DFT results

Formula & Symmetry & System & Functional & Remark & Result \\
\hline
monoclinic YSeO$_3$F & P2$_1$/m & uniaxial strain ε = -1.5% along [100] & r2SCAN+D3(BJ)-ATM & - & frequency of the lowest Γ-point optical mode (negative values denote imaginary frequencies) 49.15 cm⁻¹; mean high-frequency relative permittivity 2.835; static refractive index n(0) averaged over directions 1.684 \\
Mg2PdO4 & Cmmm & - & WC & - & frequency of the lowest Γ-point optical mode (negative values denote imaginary frequencies) 163.7 cm⁻¹ \\
orthorhombic TiGd$_2$O$_5$ & Pnma & at 300 kelvin & r2SCAN meta-GGA & - & κ$_L$,a 1.9 W/m·K; lattice thermal conductivity along [010] 2.9 W/m·K; LTC along the c-axis 1.9 W/m·K \\
orthorhombic HfGeTe$_4$ & Cmc2$_1$ & - & r2SCAN+SOC & The undoped crystal's own electrons and holes change the coefficient by 10 μV/K or more up to 10¹⁸ per cm³ at 600 K and up to 10¹⁹ at 900 K, and the second set's often at heavier doping and lower temperature too. Those values hang on the gap, and on giving electrons and holes the same relaxation time. r2SCAN usually makes a gap too narrow. HSE06 gives these bands a gap of 0.64 eV & intrinsic c-axis conductivity per unit relaxation time (σ$_c$/τ) at room temperature 0.00076 ×10¹⁸ per Ω m s; intrinsic c-axis conductivity per unit relaxation time (σ$_c$/τ) at T = 600 K 0.096 ×10¹⁸ per Ω m s; intrinsic c-axis conductivity per unit relaxation time (σ$_c$/τ) at T = 900 K 0.58 ×10¹⁸ per Ω m s \\
NaCrSeS & R3m & at 300 K & r2SCAN meta-GGA & - & κ$_L$ along a in a single 100 nm grain 6.8 W/m·K; κ$_L$ along b in a single 100 nm grain 6.8 W/m·K; κ$_L$ along c in a single 100 nm grain 1.6 W/m·K \\
orthorhombic Th$_2$B$_2$C$_3$ & Pnnm & n-type carriers & r2SCAN+SOC & The undoped crystal's own electrons and holes change the coefficient by 10 μV/K or more up to 10²¹ per cm³ at 300 K, up to 10²¹ at 600 K and up to 10²¹ at 900 K, and the second set's often at heavier doping and lower temperature too. Those values hang on the overlap, and on giving electrons and holes the same relaxation time. r2SCAN can close a real gap. HSE06 gives these bands no gap & Seebeck coefficient S at T = 600 K and doping concentration 1e+18 cm⁻³ -28 uV/K; Seebeck coefficient S at T = 600 K and doping concentration 1e+19 cm⁻³ -29 uV/K; Seebeck coefficient S at T = 600 K and doping concentration 1e+20 cm⁻³ -29 uV/K; Seebeck coefficient S at T = 600 K and doping concentration 1e+21 cm⁻³ -28 uV/K \\
white tin (Sn) & - & biaxial ε$_∥$ = +1.6%, (100) plane & DFT-LDA & - & frequency of the lowest Γ-point optical mode (negative values denote imaginary frequencies) 47.28 cm⁻¹ \\
hexagonal Pb$_2$In$_3$RhLa$_3$ & P$\bar{6}$2m & - & r2SCAN meta-GGA & - & wavelength of the reflectance dip 560 nm; reflectance R(λ$_{dip}$) 48 % \\
tetragonal Bi$_3$FeRh$_4$La$_2$ & P$\bar{4}$m2 & - & N12 & not the ground state & heat of formation -0.45 eV/atom \\
orthorhombic C$_5$H$_4$BrNO & Pna2$_1$ & - & r2SCAN+rVV10 & - & B/G 2.37; longitudinal sound velocity v$_L$ 3.24 km s⁻¹; transverse sound velocity 1.69 km s⁻¹; average speed of sound 1.89 km s⁻¹; T$_D$ 248 K; minimum lattice contribution to the thermal conductivity 0.72 W/m·K \\
orthorhombic RuMg$_3$ & Pmmn & - & r2SCAN meta-GGA & - & width of the photon-energy range with hyperbolic dispersion 0.00 eV; average imaginary part of the interband relative permittivity (800–2500 nm) 38 \\
La4AsN2Te2 & C2/m & - & r2SCAN+rVV10 & - & calculated bandgap 0.44 eV \\